crystal  space group  case  theory  energy relative to the unstrained cell [meV/atom]  uniaxial stress, positive in tension [GPa]
hexagonal La2O3  P-3m1  +2% axial strain along [1-100] at fixed cross-section  PBE  3.918  3.711